First-principles data

r2SCAN+rVV10, harmonic gives Rb6Ba2Pd (P-3m1) a band-edge frequency ratio f_upper/f_lower of the first phononic bandgap calculated with r2SCAN (1 if no gap exists) of 1, a zero-point energy (r2SCAN) of 8.4 meV/atom and a phonon entropy at 298 K calculated with r2SCAN of 595.8 J/(mol K).